Calculated properties

crystal  symmetry  case  functional  result
Cl (elemental chlorine)  Cmce  under 6 GPa  G0W0+BSE  binding energy of the lowest direct exciton 1.670 eV; refractive index at 589 nm with excitons 2.087
CaZn2Al2  I4/mmm  -  r²SCAN  rms displacement along one axis at 0 K (Ca) 0.053 Å; rms displacement along one axis at 0 K (Zn) 0.046 Å; rms displacement along one axis at 0 K (Al) 0.055 Å